Computed values

WCl3 (Pm-3m) was studied in WC, where its unit cell volume equals 105.3 Å³ and its number of formula units Z equals 1.